r²SCAN predicts that CaMgZn [P4/nmm] has a unit-cell volume of 148.8 Å³ and a number of formula units Z of 2. r2SCAN+rVV10 predicts that C$_{10}$H$_{6}$F$_{3}$LiN$_{6}$ [P-1, No. 2] has a cell volume (Z = 2) of 616.7 Å³. PBEsol predicts that Rb$_{2}$TeS$_{2}$F$_{4}$ [C2/m, No. 12] has a unit cell volume of 410.6 Å³ and a number of formula units Z of 2. r²SCAN gives ScPdNi$_{4}$ [F-43m, No. 216] a unit-cell volume (Z = 4) of 302.5 Å³. r²SCAN predicts that Hf5MnCo4 [P4/mmm] has a unit cell volume (10 atoms) of 157.9 Å³ and a volume per atom of 15.79 Å³. r²SCAN predicts that Cr$_{2}$Al [P-3m1, No. 164] has a cell volume V of 40.38 Å³, a number of atoms in the cell of 3 and a volume per atom of 13.46 Å³. r²SCAN gives YPd$_{4}$Ag [F-43m, No. 216] a cell volume V of 419.3 Å³ and a number of formula units Z of 4. r²SCAN gives RaGaSiH [P3m1, No. 156] a volume of the conventional unit cell of 88.52 Å³ and a number of formula units Z of 1. r²SCAN predicts that HfRhAu$_{2}$ [P4/nmm, No. 129] has a unit cell volume (8 atoms) of 136.4 Å³ and a volume per atom of 17.05 Å³. HSE06 predicts that CsBe$_{4}$As$_{3}$ [P4/mmm, No. 123] has a unit cell volume of 149.7 Å³ and a number of formula units Z of 1. r2SCAN+rVV10 predicts that C$_{16}$H$_{11}$N$_{2}$OP [P-1, No. 2] has a conventional cell volume of 615.0 Å³ and a number of formula units Z of 2. MACE-MPA-0 (machine-learned potential) predicts that ScRhIn5 [P4/mmm] has a conventional cell volume (Z = 1) of 157.9 Å³. rev-vdW-DF2 predicts that RhNi$_{3}$Al$_{4}$ [P4/mmm, No. 123] has a volume of the unit cell (Z = 1) of 98.64 Å³. PBEsol gives BaCu$_{4}$As$_{2}$ [Cmmm, No. 65] a unit-cell volume of 248.2 Å³ and a number of atoms in the cell of 14. PBEsol gives L12 TiCo$_{3}$ [Pm-3m, No. 221] a conventional cell volume of 44.78 Å³ and a number of formula units Z of 1. r2SCAN+rVV10 gives KNaNi$_{2}$Rh$_{2}$AlSi$_{3}$ [P4mm, No. 99] a cell volume of 172.7 Å³ and a number of formula units Z of 1. r²SCAN gives NaAgMoO$_{4}$ [I2$_{1}$2$_{1}$2$_{1}$, No. 24] a volume of the conventional unit cell (Z = 4) of 472.6 Å³. r2SCAN+D4 gives Al$_{2}$GeSe$_{4}$ [P-3m1, No. 164] a volume of the unit cell (7 atoms) of 172.9 Å³ and a volume per atom of 24.70 Å³. MACE-MPA-0 (machine-learned potential) predicts that Al$_{12}$Ag$_{3}$Au [Im-3m, No. 229] has a unit-cell volume of 530.2 Å³ and a number of atoms in the cell of 32. PBEsol predicts that Lu$_{2}$Y [R-3m, No. 166] has a unit cell volume (hexagonal axes, Z = 3) of 257.8 Å³. r²SCAN gives KBa$_{4}$Be$_{2}$Ti$_{2}$B$_{6}$O$_{18}$ICl$_{2}$ [P4$_{2}$nm, No. 102] a cell volume V of 1059 Å³ and a number of atoms in the cell of 72. r²SCAN predicts that MgAl$_{2}$RuO$_{6}$ [R-3, No. 148] has a cell volume V (hexagonal axes) of 566.4 Å³ and a number of atoms in the cell of 60. HSE06 predicts that GdTaSbO [P4/nmm, No. 129] has a unit cell volume of 159.4 Å³ and a number of atoms in the cell of 8. r2SCAN+rVV10 gives Ga(NO$_{2}$)(NO$_{3}$)$_{4}$ [I-4, No. 82] a cell volume V of 480.8 Å³ and a number of atoms in the cell of 40.